DFT results

* PbBi2Se4 (lead bismuth selenide) (R-3m, No. 166): r2SCAN+rVV10 smallest principal value of the conduction-band effective mass tensor 0.14 mₑ, electron effective mass in the heaviest direction 0.94 mₑ, CB to CB+1 separation ΔE at the CBM k-point 1.03 eV, smallest splitting between the lowest and next conduction bands near the conduction band minimum 0.79 eV, absolute CBM offset between spin channels 0.00 eV, lowest hole effective mass in any crystal direction 0.30 mₑ